First-principles data

chalcopyrite ZnSiP2 [I-42d, No. 122] by DFT-r2SCAN => mass-specific heat capacity at room temperature 0.539 kJ/(kg K)
hexagonal tungsten molybdenum selenide WMo3Se8 [P-6m2, No. 187] by r2SCAN+rVV10 => mass-specific heat capacity at room temperature 0.250 kJ/(kg K)